Calculations on NbVO5 in P4/n with G0W0 with the Bethe-Salpeter equation (from r²SCAN) yield a lowest direct excitonic transition energy from G₀W₀ and the Bethe–Salpeter equation of 3.19 eV and a theoretical exciton binding energy included in the optical gap of 0.53 eV.